According to DFT-HSE06, KMoF<sub>6</sub> (space group Immm, orthorhombic) has a calculated minimum vertical gap between the valence and conduction bands of 2.20 eV.
According to PBE0, RbTlEr<sub>4</sub>Ta<sub>2</sub>W<sub>4</sub>O<sub>24</sub> (space group P-1, triclinic) (remark: 4f levels left out) has a calculated minimum vertical gap between the valence and conduction bands of 6.37 eV.